When CaCl2 (calcium chloride) in R-3m is calculated with PET-MAD-S 1.6+D3(BJ) (machine-learned potential), the volume of the conventional unit cell (hexagonal axes) is 494.6 Å³ and the number of formula units Z is 6.
We ran r2SCAN on Zn2C in Fm-3m and found that its volume of the conventional unit cell (12 atoms) is 137.2 Å³ and its volume per atom is 11.43 Å³.
When Hf2PtPd in Cmmm is calculated with TM, the volume of the conventional unit cell (8 atoms) is 142.1 Å³ and the volume per atom is 17.77 Å³.
When NbTa2Mg3N6 in C2/m is calculated with r2SCAN, the volume of the conventional unit cell (Z = 2) is 249.5 Å³.
We ran r2SCAN on Sn2CoLa in Cmcm and found that its volume of the conventional unit cell (Z = 4) is 381.9 Å³.
We ran r2SCAN on Si2CO6 in I41/amd and found that its volume of the conventional unit cell (Z = 8) is 976.3 Å³ and its volume per atom is 13.56 Å³.
When Co2CuO3 in P-3m1 is calculated with r²SCAN+U, the volume of the conventional unit cell is 118.8 Å³, the number of atoms in the cell is 12 and the volume per atom is 9.900 Å³.
We ran LDA on rock-salt thorium monosulfide and found that its volume of the conventional unit cell is 178.3 Å³, its number of atoms in the cell is 8 and its volume per atom is 22.29 Å³.
When cubic hafnium oxide is calculated with PBEsol, the volume of the conventional unit cell is 128.3 Å³ and the number of formula units Z is 4.
We ran PBEsol on BaLi2PH in Cmcm and found that its volume of the conventional unit cell (20 atoms) is 341.6 Å³.
When Al6FeEr4Si6 in Im-3m is calculated with PBE, the volume of the conventional unit cell is 581.7 Å³ and the number of atoms in the cell is 34.
We ran r2SCAN on CuCl (copper(I) chloride) in P-43m and found that its volume of the conventional unit cell is 153.3 Å³ and its number of formula units Z is 4.
We ran PBEsol on AlMoV2 in Ama2 and found that its volume of the conventional unit cell (16 atoms) is 222.5 Å³.
We ran PBE on GaAuY in P63/mmc and found that its volume of the conventional unit cell is 126.7 Å³ and its number of formula units Z is 2.
We ran r2SCAN on NiLa2Ba2As4 in P21/c and found that its volume of the conventional unit cell is 2120 Å³ and its number of atoms in the cell is 72.
When monoclinic rubidium tantalate is calculated with r2SCAN, the volume of the conventional unit cell is 667.2 Å³, the number of formula units Z is 8 and the volume per atom is 16.68 Å³.
We ran r2SCAN on Sn2RuLa3 in Pnma and found that its volume of the conventional unit cell (24 atoms) is 725.5 Å³ and its volume per atom is 30.23 Å³.
We ran r2SCAN on PtAgLiF6 in P-31c and found that its volume of the conventional unit cell is 245.7 Å³, its number of formula units Z is 2 and its volume per atom is 13.65 Å³.
When Cr2PbTeO8 in Cmmm is calculated with r²SCAN+U, the volume of the conventional unit cell is 270.2 Å³ and the number of formula units Z is 2.
We ran PET-OMat-S (machine-learned potential) on Fe5Mn3 in R-3m (remark: not the ground state) and found that its volume of the conventional unit cell (hexagonal axes) is 260.5 Å³ and its number of formula units Z is 3.
We ran PBE on CsCl-type RuHf and found that its volume of the conventional unit cell is 34.27 Å³ and its number of formula units Z is 1.
We ran PET-OMAD-S (machine-learned potential) on SnSiGe2 in Cm and found that its volume of the conventional unit cell is 588.5 Å³ and its number of atoms in the cell is 24.
When wurtz-kesterite SnZnLi2S4 is calculated with r²SCANh, the volume of the conventional unit cell (Z = 2) is 341.8 Å³ and the volume per atom is 21.36 Å³.
When In4NP2Sb in P-4m2 is calculated with HSE03, the volume of the conventional unit cell is 197.6 Å³, the number of formula units Z is 1 and the volume per atom is 24.70 Å³.
When MoGaCuO5 in P-1 is calculated with r2SCAN, the volume of the conventional unit cell is 720.0 Å³ and the number of formula units Z is 8.
When Li2ReO3 in R-3c is calculated with N12 (remark: not the ground state), the volume of the conventional unit cell (hexagonal axes, Z = 6) is 307.1 Å³.
When ZnCoZr2 in P4/mmm is calculated with PBEsol (remark: not the ground state; doubtful), the volume of the conventional unit cell (4 atoms) is 66.54 Å³.
When EuY2O4 in Fd-3m is calculated with PBE+U, the volume of the conventional unit cell (56 atoms) is 944.2 Å³.
We ran r²SCAN+U on Ni4ZnCu3O12 in Im-3 and found that its volume of the conventional unit cell is 360.0 Å³, its number of formula units Z is 2 and its volume per atom is 9.000 Å³.
We ran PBE+D3 on rock-salt potassium bromide and found that its volume of the conventional unit cell (8 atoms) is 293.7 Å³.
We ran r²SCAN+rVV10 on LiNa2Br3 in Immm and found that its volume of the conventional unit cell (12 atoms) is 286.4 Å³ and its volume per atom is 23.87 Å³.
When NiMn2Cr in Fm-3m is calculated with LDA (remark: doubtful), the volume of the conventional unit cell is 171.5 Å³ and the number of formula units Z is 4.